According to r2SCAN+rVV10, BaSrBe2Cl8 (R-3) has a splitting of the top two valence bands of 0.00 eV.
At the r2SCAN+rVV10 level, epsilon-GaTe (P-6m2) shows a splitting of the top two valence bands of 0.99 eV.
At the r2SCAN+rVV10 level, Ir(SH)S (R3m) shows a splitting of the top two valence bands of 0.59 eV.
At the r²SCAN level, Nb4Co5Bi5 (I-4) shows a splitting of the top two valence bands of 0.01 eV.
According to r²SCAN, CaB2S4 (Cccm) has a splitting of the top two valence bands of 0.00 eV.
At the r2SCAN+rVV10 level, CaMg2BiAs (P3m1) shows a splitting of the top two valence bands of 0.00 eV.
According to r2SCAN+rVV10, Y2SnSe4 (C2/m) has a splitting of the top two valence bands of 1.05 eV.
At the r2SCAN+rVV10 level, Ca2SiTe4 (Pnma) shows a splitting of the top two valence bands of 0.00 eV.
At the r2SCAN+rVV10 level, BaAgAuTe2 (Cmme) shows a splitting of the top two valence bands of 0.75 eV.
At the r2SCAN+rVV10 level, CsAcSnS3 (P2_1/m) shows a splitting of the top two valence bands of 0.72 eV.
According to r2SCAN+rVV10, RbPt2S3 (P-3m1) has a splitting of the top two valence bands of 0.03 eV.
According to r²SCAN, RaSbO2Br (Cmcm) has a splitting of the top two valence bands of 1.26 eV.
At the r²SCAN level, Ag3RhF6 (Fmmm) shows a splitting of the top two valence bands of 0.10 eV.
According to r²SCAN, CaB2O4 (Cc) has a splitting of the top two valence bands of 0.24 eV.
According to r2SCAN+rVV10, C18H14F4N2O2 (P-1) has a splitting of the top two valence bands of 0.87 eV.
At the r²SCAN level, FrAgGeO3 (C2/m) shows a splitting of the top two valence bands of 0.66 eV.